Computed values

| Formula | Space group | Method | MLIP-relaxed volume (no DFT relaxation) [Å3/atom] | Energy of formation ΔE_f from a machine-learned interatomic potential at the geometry optimized with that potential rather than DFT [eV/atom] | ΔE_MLIP vs. competing phases (MLIP-relaxed, not DFT-relaxed) [meV/atom] |
|---|---|---|---|---|---|
| TiReN2 | P63/mmc | a learned potential, on a structure that the potential relaxed and DFT didn't | 9.67 | -0.331 | 582 |